LDA run on Au3Sn in Pm-3m finished: cell volume V = 72.71 Å³, number of atoms in the cell = 4, volume per atom = 18.18 Å³
MACE-MPA-0 (machine-learned potential) run on LiBiPb2O6 in P4/mmm finished: cell volume V (10 atoms) = 152.5 Å³
r2SCAN+rVV10 run on AlMgNa2F7 in Imma, No. 74 finished: cell volume V (Z = 4) = 505.1 Å³
PBE run on Mg2AgAu in Fm-3m, No. 225 finished: cell volume V (16 atoms) = 291.0 Å³
r2SCAN run on Zn2RhNb in Fm-3m, No. 225 finished: cell volume V = 230.7 Å³, number of atoms in the cell = 16, volume per atom = 14.42 Å³
r2SCAN run on PbSnSr2O6 in C2/m, No. 12 finished: cell volume V = 282.2 Å³, number of formula units Z = 2
PBE run on ZnRu3N in Pm-3m, No. 221 finished: cell volume V (5 atoms) = 64.21 Å³
r2SCAN+rVV10 run on YCu2Ga3 in P6/mmm finished: cell volume V (6 atoms) = 95.64 Å³
HSE06 run on MoVGe4 in C2/m, No. 12 finished: cell volume V = 174.7 Å³, number of formula units Z = 2
PBEsol run on Ag3AuSe2 in R32 finished: cell volume V (hexagonal axes) = 443.5 Å³, number of formula units Z = 3
r2SCAN run on MgWO4 (magnesium tungsten oxide) in C2/c, No. 15 finished: cell volume V = 272.9 Å³, number of formula units Z = 4, volume per atom = 11.37 Å³
PBE+D3(BJ) run on ReMoW2Te8 in Pm, No. 6 finished: cell volume V = 294.1 Å³, number of atoms in the cell = 12
PBEsol run on PtCo2Fe3 in Cmmm, No. 65 finished: cell volume V = 140.2 Å³, number of formula units Z = 2
r2SCAN run on AlGaO3 in Pna2_1, No. 33 finished: cell volume V (Z = 8) = 384.4 Å³
PBE run on Na6GeAs in P-6m2, No. 187 finished: cell volume V (Z = 1) = 213.4 Å³
SevenNet-0 (machine-learned potential) run on BaCdO2 in P3121 finished: cell volume V = 247.6 Å³, number of atoms in the cell = 12